r2SCAN+rVV10 and r2SCAN predicts that CdTbRbTe$_3$ (Cmcm) has a ν of the strongest IR band of 97 cm⁻¹, a band strength A of the most intense IR absorption of 268 km/mol, a total IR intensity of 754 km/mol and a highest polar longitudinal optical phonon frequency of 173 cm⁻¹.
r²SCAN gives KNdP$_4$O$_{12}$ (potassium neodymium tetraphosphate) (P2$_1$) a G-modulus of 36.6 GPa, a Young modulus of 87.7 GPa, a Poisson coefficient of 0.20, a mass per unit volume of 3.34 g cm⁻³, a hydrostatic bulk modulus of 47.7 GPa and an A$_U$ of 0.38. Measurements on KNdP4O12 (P21) find a density of 3.38 g/cm³ (monoclinic, from lattice constants).
r²SCAN predicts that the Zr$_3$Y$_4$O$_{12}$ (01$\bar{1}$) surface (P$\bar{1}$) (top layer 2 O, then O, from the bulk band edges) has a surface ionisation energy of 6.73 eV.
r2SCAN+rVV10 gives Pd(111) on B-ended ScB2(0001) (aluminium diboride structure) (remark: this method failed its lab check) a separation work of 4.85 J/m2, a work of adhesion (lesser of the work of separation and twice the metal surface energy) of 3.78 J/m2 and an angle of contact of 0 °.
PET-OMat-S (machine-learned potential) gives SbTeSe3 (P21/m) (remark: doubtful: it relaxed to a cell whose proportions differ from the given one's by over 8%) a frequency of the lowest Γ-point optical mode (negative values denote imaginary frequencies) of -39.19 cm⁻¹.
r²SCAN predicts that the AlCo$_2$Ta$_2$Sb (101) surface (I$\bar{4}$2d) (top layer a half layer of Co, then TaSb, Co and TaAl, from the bulk band edges) has a surface electron affinity (EA) of 3.47 eV.
r²SCAN predicts that Al$_4$Ga$_4$Mg (I4/mmm) has a Fermi-level DOS projected onto Ga 4s orbitals (per eV per Ga atom) of 0.12, a Fermi-level DOS projected onto Ga 4p orbitals (per eV per Ga atom) of 0.26 and a Fermi-level DOS projected onto Al 3p orbitals (per eV per Al atom) of 0.26.
HSE06 gives Cd$_2$MgS$_3$ (P$\bar{3}$m1) ((0001) in-plane biaxial strain of -1.5%) a calculated bandgap of 1.84 eV.
r²SCAN gives VGaCa$_2$O$_6$ (P2$_1$/c) an average Bader volume of Ca of 11.1 Å3, an average Bader volume of Ga of 6.7 Å3, an average Bader volume of V of 6.1 Å3 and an average Bader volume of O of 12.0 Å3.
PET-OMAD-S (machine-learned potential) gives HfTaC2 (Pmmn) a frequency of the lowest Γ-point optical mode (negative values denote imaginary frequencies) of 116.3 cm⁻¹.
PET-OMat-S (machine-learned potential) gives PbHgSe$_2$ (P$\bar{4}$m2) ((110) in-plane biaxial strain of +2%) an energy relative to the unstrained structure of 1.695 meV/atom and an average in-plane stress (σ$_{xx}$ + σ$_{yy}$)/2 (tensile > 0) of 0.348 GPa.
r2SCAN with HSE06's shift gives amorphous germanium-arsenic-tellurium (23 at.% Ge, 37 at.% As and 40 at.% Te) (remark: a learned potential made the glass; this method failed a lab check: Tauc gap, between like materials) a calculated E$_g$ (Tauc) of 0.704 eV.